First-principles data

At the r²SCAN+rVV10+SOC level, the HfZr2C3 (10-10) surface (space group #164) (11.4 Å thick layer) shows an electron work function of 3.63 eV.

At the DFT (LDA) level, the (100) surface of Ca5LaN4 (space group C2/m) (15.2 Å film) shows an electron work function of 3.10 eV.

At the DFT-r2SCAN level, the WRu6Al5 (001) surface (space group #65) (terminated by half a layer of Al over 3 Ru) shows an electron work function of 3.95 eV.

At the DFT-r2SCAN level, the (01-12) surface of Ti5Ga2C3 (space group R-3m) shows an electron work function of 3.89 eV.

At the HSE12s level, the Fe2PtNi (11-20) surface (space group #166) (3.9 Å thick layer) (remark: doubtful) shows an electron work function of 4.40 eV.

At the DFT-r2SCAN level, the Ni4Pd3Cu (102) surface (space group #123) shows an electron work function of 4.58 eV.

According to DFT-r2SCAN, the (30-31) surface of Ni3Sn-type La3Al (space group P63/mmc) has an electron work function of 2.92 eV.

At the DFT-r2SCAN level, the CaY3In2 (100) surface (space group #51) (terminated by half a layer of CaY over Y2In2) shows an electron work function of 2.77 eV.

According to DFT-r2SCAN, the CaCu5-type SrCu5 (10-10) surface (terminated by SrCu over Cu) has an electron work function of 2.77 eV.

At the DFT-r2SCAN level, the MgPd8 (211) surface (space group #139) shows an electron work function of 4.65 eV.

According to DFT-r2SCAN, the (20-21) surface of Ni3Si (space group P63/mmc) (no spin) has an electron work function of 4.94 eV.

According to DFT-r2SCAN, the MoSi2 (102) surface (space group #62) (terminated by Si over 2 Si) has an electron work function of 4.53 eV. As measured, MoSi2 (I4/mmm) has a work function of 4.73 eV.

According to DFT-r2SCAN, the YNiGe3 (001) surface (space group #65) (terminated by NiGe2 over YGe) has an electron work function of 5.07 eV.

At the DFT-r2SCAN level, the V3PdAu2 (001) surface (space group #12) shows an electron work function of 4.64 eV.

According to DFT-r2SCAN, the Y2PdAl8 (001) surface (space group #123) (terminated by Y over Al) has an electron work function of 3.05 eV.

At the r²SCAN+rVV10 level, the (10-10) face of sudburyite (PdSb) shows an electron work function of 4.73 eV.